Calculated properties

## GaC3N5 (Pmmn, orthorhombic)
PET-MAD, harmonic, at constant volume, on a structure that the potential relaxed and DFT didn't results
harmonic heat capacity at 298 K by a learned potential: 108.0 J/(mol K)

## PbNbS2 (lead niobium sulfide) (P6_3/mmc, hexagonal)
DFT (r2SCAN) results
formation energy relative to the convex hull: 0.0 meV atom⁻¹
cohesive energy per atom: 4.84 eV per atom
density of states at the Fermi level: 0.30 per eV per atom
unenhanced Sommerfeld coefficient γ: 2.84 mJ/(mol K²)
D_calc: 6.85 g/cc
DFT+SOC formation energy: -1.036 eV per atom

## LaBi2RuO8 (lanthanum bismuth ruthenium oxide) (Cmmm, orthorhombic)
DFT (r2SCAN) results
formation energy relative to the convex hull: 142 meV atom⁻¹
cohesive energy per atom: 4.67 eV per atom
density of states at the Fermi level: 0.27 per eV per atom
unenhanced Sommerfeld coefficient γ: 7.6 mJ/(mol K²)
D_calc: 7.09 g/cc
DFT+SOC formation energy: -1.470 eV per atom

## intermetallic ScZr2 (P6/mmm, hexagonal)
DFT (r2SCAN) results
formation energy relative to the convex hull: 11 meV atom⁻¹
cohesive energy per atom: 5.14 eV per atom
density of states at the Fermi level: 1.04 per eV per atom
unenhanced Sommerfeld coefficient γ: 7.35 mJ/(mol K²)
D_calc: 5.47 g/cc

## amorphous Fe-B-Ta (18 at.% B and 7 at.% Ta, balance Fe)
DFT (r2SCAN) results
remark: a learned potential made the glass
phonon entropy S_ph (T = 300 K): 3.14 k_B per atom
zero-point energy: 46.4 meV atom⁻¹

## ordered SrW0.5Mo0.5O3 (P2_1/c, monoclinic)
r2SCAN+U results
entropy of lattice vibrations at 50 K: 8.0 J/(mol K)
entropy of lattice vibrations at 100 K: 30.5 J/(mol K)
entropy of lattice vibrations at 200 K: 76.5 J/(mol K)
entropy of lattice vibrations at 298 K: 113.0 J/(mol K)
entropy of lattice vibrations at 600 K: 190.0 J/(mol K)
entropy of lattice vibrations at 1000 K: 251.5 J/(mol K)

## SrVHO2 (P4/mmm, tetragonal)
DFT (r2SCAN) results
Cv (T = 50 K): 12.5 J/(mol K)
Cv (T = 100 K): 38.0 J/(mol K)
Cv (T = 200 K): 70.5 J/(mol K)
Cv (T = 298 K): 88.0 J/(mol K)
Cv (T = 600 K): 109.5 J/(mol K)
Cv (T = 1000 K): 118.0 J/(mol K)

## Sr2MnO3Br (P4/nmm, tetragonal)
r2SCAN+U+rVV10 results
formation energy relative to the convex hull: 10 meV atom⁻¹
density of states at the Fermi level: 0.13 per eV per atom
unenhanced Sommerfeld coefficient γ: 2.10 mJ/(mol K²)
D_calc: 5.11 g/cc

## amorphous S-As-Se (28 at.% As and 21 at.% Se, balance S)
r2SCAN+rVV10 results
remark: a learned potential made the glass
phonon entropy S_ph (T = 300 K): 4.37 k_B per atom
zero-point energy: 35.1 meV atom⁻¹

## FeCoIr2 (P4/mmm)
DFT (r2SCAN) results
formation energy relative to the convex hull: 64 meV atom⁻¹
cohesive energy per atom: 5.97 eV per atom
density of states at the Fermi level: 0.61 per eV per atom
unenhanced Sommerfeld coefficient γ: 5.76 mJ/(mol K²)
D_calc: 15.89 g/cc
DFT+SOC formation energy: -0.056 eV per atom

## weberite-type Ag2Te2O7
DFT (r2SCAN) results
formation energy relative to the convex hull: 0.0 meV atom⁻¹
cohesive energy per atom: 3.51 eV per atom
density of states at the Fermi level: 0.09 per eV per atom
unenhanced Sommerfeld coefficient γ: 2.4 mJ/(mol K²)
D_calc: 6.84 g/cc
DFT+SOC formation energy: -0.757 eV per atom

## Hf2Ti2P5 (C2/m)
PBEsol+DMFT results
Sommerfeld constant: 7.029 mJ/(mol K²)

## ordered WVS0.5Te3.5 (P3m1, trigonal), +1% (0001) biaxial strain
PBEsol+DMFT results
Sommerfeld constant: 20.040 mJ/(mol K²)

## ScAu2Al (Fm-3m)
a learned potential, quasi-harmonic to first order, at constant pressure, without any electrons' part, on a structure that the potential relaxed and DFT didn't results
C_p at 300 K (MLIP): 98.4 J/(mol K)

## intermetallic Ba5Rh2Au (I4/mcm, tetragonal)
DFT (r2SCAN) results
formation energy relative to the convex hull: 12 meV atom⁻¹
cohesive energy per atom: 3.42 eV per atom
density of states at the Fermi level: 0.81 per eV per atom
unenhanced Sommerfeld coefficient γ: 15.28 mJ/(mol K²)
D_calc: 6.60 g/cc
DFT+SOC formation energy: -0.353 eV per atom

## intermetallic TaMoRu3Ag3 (P-6m2, hexagonal)
PBEsol+DMFT results
Sommerfeld constant: 23.440 mJ/(mol K²)